Calculated properties

## Ni8SbAs2 (C2/m)
DFT (r2SCAN) results
absolute value of the nuclear quadrupole coupling constant of arsenic: 74.5 MHz
highest ν_NQR(As): 39.4 MHz

## SrCoGa6 (P4/mmm, no. 123)
DFT (r2SCAN) results
absolute value of the nuclear quadrupole coupling constant of cobalt: 6.79 MHz
highest ν_NQR(Co): 1.45 MHz

## NiMn2Se4 (C2/m, no. 12)
DFT (r2SCAN) results
absolute value of the nuclear quadrupole coupling constant of manganese: 2.05 MHz
highest ν_NQR(Mn): 0.580 MHz

## perovskite SrHfS3 (Pnma, no. 62)
DFT (r2SCAN) results
absolute value of the nuclear quadrupole coupling constant of hafnium: 894 MHz
highest ν_NQR(Hf): 180 MHz

## Ba2Pd4GaSn3 (P-4m2, no. 115)
DFT (r2SCAN) results
absolute value of the nuclear quadrupole coupling constant of gallium: 0.933 MHz
highest ν_NQR(Ga): 0.466 MHz

## Sr2LaNi4Ga2 (C2/m)
DFT (r2SCAN) results
absolute value of the nuclear quadrupole coupling constant of lanthanum: 83.5 MHz
highest ν_NQR(La): 17.6 MHz
main component Vzz of the EFG tensor at Ga: 9.92 ×10²¹ V/m²
asymmetry parameter of the electric field gradient at Ga: 0.35
absolute value of the nuclear quadrupole coupling constant of gallium: 41.0 MHz
highest ν_NQR(Ga): 20.9 MHz

## NaTl2ScI6 (R3, no. 146)
r2SCAN+rVV10 results
absolute value of the nuclear quadrupole coupling constant of scandium: 0.900 MHz
highest ν_NQR(Sc): 0.193 MHz

## BaLa2CuS5 (I4/mcm, no. 140)
DFT (r2SCAN) results
absolute value of the nuclear quadrupole coupling constant of lanthanum: 22.6 MHz
highest ν_NQR(La): 4.75 MHz
main component Vzz of the EFG tensor at Cu: 2.31 ×10²¹ V/m²
asymmetry parameter of the electric field gradient at Cu: 0.00
absolute value of the nuclear quadrupole coupling constant of copper: 12.3 MHz
highest ν_NQR(Cu): 6.13 MHz